Simulation summary

- LaSrNO (R3m): PBEsol (remark: doubtful: it relaxed to a cell whose proportions differ from the given one's by over 8%) volume of the unit cell (hexagonal axes, Z = 3) 212.2 Å³, volume per atom 17.68 Å³
- Zr8ON2 (C2/m): r²SCAN volume of the unit cell (Z = 2) 385.9 Å³
- Co6TiSc (Fm-3m): r²SCAN volume of the unit cell 389.4 Å³, number of atoms in the cell 32, volume per atom 12.17 Å³
- ordered Ge0.25Si0.75 (C2/m): PBEsol volume of the unit cell (16 atoms) 330.3 Å³
- Nb2Tl4S11 (P-1): HSE06 volume of the unit cell 955.1 Å³, number of formula units Z 2
- A15 SnV3 (Pm-3n): HISS volume of the unit cell (Z = 2) 117.0 Å³
- ordered CuTa0.5Nb0.5O3 (R3): PBE volume of the unit cell (hexagonal axes, 30 atoms) 339.1 Å³, volume per atom 11.30 Å³
- Cu4Y3ErGe4 (P3m1): r²SCAN+rVV10 volume of the unit cell (Z = 1) 223.0 Å³
- LaCeSbBr2 (P3m1): r²SCAN+rVV10 volume of the unit cell (Z = 1) 171.7 Å³, volume per atom 34.34 Å³
- TaCs2OCl5 (I4mm): r²SCAN+D3(BJ) volume of the unit cell (Z = 2) 527.6 Å³, volume per atom 29.31 Å³
- ZnCuScMg (F-43m): PBEsol volume of the unit cell 262.5 Å³, number of atoms in the cell 16
- Ba2RuNbO6 (Pmmm): PBEsol volume of the unit cell (10 atoms) 130.7 Å³
- Cu2NiMn (I4/mmm): PBEsol volume of the unit cell 91.51 Å³, number of atoms in the cell 8
- SnSSe (P21/m): PBE+D3(BJ) volume of the unit cell (12 atoms) 289.0 Å³
- Ni3PdPt4Sn4 (Cm): SevenNet-l3i5 (machine-learned potential) volume of the unit cell 404.1 Å³, number of atoms in the cell 24
- Ni2Fe (Cmmm): EAM (force field) volume of the unit cell (12 atoms) 124.7 Å³, volume per atom 10.39 Å³
- NiFe4 (Fmmm): PET-OMat-S (machine-learned potential) volume of the unit cell 228.3 Å³, number of atoms in the cell 20
- Pt5Ge2 (C2/c): r²SCAN volume of the unit cell (28 atoms) 453.9 Å³
- HfTiO4 (P-4m2): SevenNet-0 (machine-learned potential) volume of the unit cell 64.03 Å³, number of atoms in the cell 6, volume per atom 10.67 Å³
- AlRuTi2 (P4/mmm): PET-OMAD-S (machine-learned potential) volume of the unit cell 59.45 Å³, number of atoms in the cell 4, volume per atom 14.86 Å³
- VTa2N3 (P-6): PBE volume of the unit cell 65.11 Å³, number of atoms in the cell 6
- Ni3Cr3Ca2SrP6 (F222): r²SCAN volume of the unit cell 982.2 Å³, number of atoms in the cell 60
- ZnPd2 (Pnma): r²SCAN volume of the unit cell 172.0 Å³, number of atoms in the cell 12, volume per atom 14.33 Å³
- Sn2SrAs2 (R-3m): r²SCAN+rVV10 volume of the unit cell (hexagonal axes, 15 atoms) 412.7 Å³, volume per atom 27.51 Å³
- VNbZrGe6 (P2): SG4 volume of the unit cell (Z = 1) 142.8 Å³
- PbHf6As2 (P3): MACE-MPA-0 (machine-learned potential) volume of the unit cell 365.3 Å³, number of formula units Z 2
- NbYCa2O6 (P21/c): r²SCAN volume of the unit cell (Z = 2) 261.4 Å³
- SnCs4O4 (C2/m): PBEsol volume of the unit cell (Z = 2) 454.2 Å³
- Zn2Ni2La4BC (I4/mmm): PET-OMat-S (machine-learned potential) volume of the unit cell 436.5 Å³, number of atoms in the cell 20
- aluminum monophosphide (P42/mnm): r²SCANh volume of the unit cell 171.3 Å³, number of atoms in the cell 8
- Zn2Cl3Br (Pmm2): HSE06+D3(BJ) volume of the unit cell 148.6 Å³, number of formula units Z 1, volume per atom 24.76 Å³
- BaGe2Br6 (C2/m): r²SCAN+rVV10 volume of the unit cell 604.4 Å³, number of formula units Z 2